| compound | space group | case | functional | computed energy gap [eV] |
|---|---|---|---|---|
| AcLaS<sub>4</sub> | Cm, #8 | (0 1 0) face, film thickness 12.9 Å | HISS+SOC | 3.21 |